DFT results

According to r2SCAN, the CaMg2Ga(001) surface [Cmcm, no. 63] (terminated by Mg over CaGa) has a surface energy γ of 0.90 J m⁻².
According to rMGGAC, Fe2WCSn [P4/mmm, no. 123] (fixed Fe2CrCSn cell) has an electronic DOS in a window of about ±0.2 eV centered on the Fermi energy of 0.499 states/eV per atom, a spin polarisation in the vicinity of the Fermi level of -68.27 % and a largest local magnetic moment (spin contribution) of 2.206 μB.
According to r2SCAN, V6CoNi [Pm-3, no. 200] has a Vzz at the V nucleus of 3.62 ×10²¹ V/m², a ηQ(V) of 0.28, an absolute value of the nuclear quadrupole coupling constant of vanadium of 4.56 MHz, a highest V NQR frequency of 0.969 MHz, a Vzz at the Co nucleus of 0.00 ×10²¹ V/m² and a Vzz at the Ni nucleus of 0.00 ×10²¹ V/m².
At the r²SCAN+D4 level, C2N2Te [Cmce, no. 64] shows an electron band mass of 1.38 m_e.